According to r²SCAN+rVV10, Cs2PO4 (P21/m) has an effective mass of holes in the b direction of 4.8 m_e, an effective hole mass along a direction 18° from the a axis of 5.6 m_e and a valence-band hole effective mass at an angle of 18° to the reciprocal axis c* of 9.1 m_e.
According to DFT (r2SCAN), Cs2TlTiOF5 (I4mm) has a hole eff. mass (ab plane) of 5.7 m_e and a mh* (∥ c) of 0.38 m_e.
According to DFT (r2SCAN), Cs3(AsF6)F (P4/mbm) has a mh* (∥ c) of 19 m_e.
According to DFT (r2SCAN), MgSnO3 (I4/mcm) has a hole eff. mass (ab plane) of 1.6 m_e.
According to r²SCAN+U+rVV10, Rb6Mn3Cl14 (P3) has a hole eff. mass (ab plane) of 18 m_e and a mh* (∥ c) of 6.5 m_e.
According to DFT (r2SCAN), MgCd2UO6 (P21/c) has an effective mass of holes at 7° to the bc-plane normal of 1.3 m_e, an effective mass of holes in the b direction of 1.4 m_e and a hole band mass in a direction inclined at 7° to [001] of 4.4 m_e.
At the DFT (r2SCAN) level, Ca2SiS4 (Pnma) shows an effective mass of holes in the b direction of 1.0 m_e, a mh* (∥ c) of 1.4 m_e and a hole effective mass along [100] of 24 m_e.
According to DFT (r2SCAN), Tl3Ca2OsO6 (C2/m) has a m*h (2° off [101]) of 1.1 m_e, a m*h (9° off [10−1]) of 5.9 m_e and an effective mass of holes in the b direction of 10 m_e.
At the r²SCAN+rVV10 level, Cs3AgMg2Br8 (P-3m1) shows a hole eff. mass (ab plane) of 3.1 m_e and a mh* (∥ c) of 35 m_e.
At the r²SCAN+rVV10 level, Cs2TeI2Cl4 (I4/mmm) shows a hole eff. mass (ab plane) of 1.8 m_e and a mh* (∥ c) of 2.2 m_e.
At the r²SCAN+rVV10 level, C8H11N3O6S (P-1) shows a hole effective mass along [100] of 11 m_e.
At the r²SCAN+rVV10 level, In2GaF5 (I4mm) shows a hole eff. mass (ab plane) of 1.3 m_e and a mh* (∥ c) of 2.1 m_e.
At the DFT (r2SCAN) level, Ba5AlIr2O11 (Pnma) shows an effective mass of holes in the b direction of 2.0 m_e, a mh* (∥ c) of 5.8 m_e and a hole effective mass along [100] of 11 m_e.
At the DFT (r2SCAN) level, RbNiPaS3 (Cmcm) shows a hole effective mass along [100] of 1.1 m_e and a mh* (∥ c) of 15 m_e.
At the r²SCAN+rVV10 level, C11H22INO2 (P21) shows an effective mass of holes in the b direction of 3.3 m_e and an effective mass of holes at 6° to the bc-plane normal of 41 m_e.
At the DFT (r2SCAN) level, V4O5(AsO4)2 (P1) shows a m*h (10° off [1−10]) of 20 m_e and a m*h (10° off [110]) of 30 m_e.
At the DFT (r2SCAN) level, ZnTeO3 (P21/c) shows an effective hole mass along a direction 10° from the a axis of 1.1 m_e, a valence-band hole effective mass at an angle of 10° to the reciprocal axis c* of 2.3 m_e and an effective mass of holes in the b direction of 18 m_e.
At the DFT (r2SCAN) level, Cs4Rb3NaF8 (R-3m) shows a hole eff. mass (ab plane) of 4.1 m_e and a mh* (∥ c) of 4.1 m_e.
According to r²SCAN+rVV10, Sr3SnN (C2/m) has an effective mass of holes in the b direction of 0.30 m_e, a hole band mass in a direction inclined at 14° to [001] of 0.56 m_e and an effective mass of holes at 14° to the bc-plane normal of 1.0 m_e.
According to DFT (r2SCAN), K6Ti2O7 (P21/c) has an effective mass of holes in the b direction of 14 m_e and a mh* (∥ c) of 16 m_e.
According to r²SCAN+rVV10, Cs5SiP3 (Pnma) has an effective mass of holes in the b direction of 1.8 m_e, a hole effective mass along [100] of 3.0 m_e and a mh* (∥ c) of 7.1 m_e.
At the r²SCAN+U level, CsMo3O9 (C2/m) shows an effective mass of holes in the b direction of 0.38 m_e and a mh* (∥ c) of 4.9 m_e.
At the r²SCAN+U level, LiMn2TiO6 (P1) shows an effective hole mass at 24 degrees from the direction perpendicular to the a–c plane of 0.56 m_e, a m*h (4° off [110]) of 1.2 m_e and a hole band mass in a direction inclined at 21° to [001] of 3.5 m_e.
At the r²SCAN+rVV10 level, Ba3OSe2 (C2/c) shows a hole effective mass along [100] of 1.9 m_e, an effective mass of holes in the b direction of 6.4 m_e and a hole effective mass perpendicular to the ab plane of 11 m_e.
According to r²SCAN+rVV10, PbCd2Br6 (C2/m) has a mh* (∥ c) of 0.65 m_e, an effective mass of holes in the b direction of 2.1 m_e and a hole effective mass along a* of 28 m_e.
According to r²SCAN+U, ZnV2O4 (P1) has an effective mass of holes in the [1−10] direction of 7.7 m_e.
According to DFT (r2SCAN), RbK2LaF6 (R3) has a hole eff. mass (ab plane) of 19 m_e and a mh* (∥ c) of 21 m_e.
At the r²SCAN+rVV10 level, CuGaGeTe4 (I-4) shows a hole eff. mass (ab plane) of 0.35 m_e and a mh* (∥ c) of 0.48 m_e.
At the r²SCAN+rVV10 level, Bi3InSe6 (R3m) shows a hole eff. mass (ab plane) of 0.61 m_e and a mh* (∥ c) of 0.56 m_e.
At the r²SCAN+U level, NaCr(SO4)2 (P-3) shows a hole eff. mass (ab plane) of 9.6 m_e and a mh* (∥ c) of 9.5 m_e.
At the r²SCAN+rVV10 level, AgRuBrCl6 (P1) shows a m*h (16° off [11−1]) of 3.1 m_e, a m*h (5° off [1−10]) of 11 m_e and a m*h (11° off [111]) of 14 m_e.
According to DFT (r2SCAN), Rb2LiAlH6 (P-3m1) has a hole eff. mass (ab plane) of 1.8 m_e and a mh* (∥ c) of 0.75 m_e.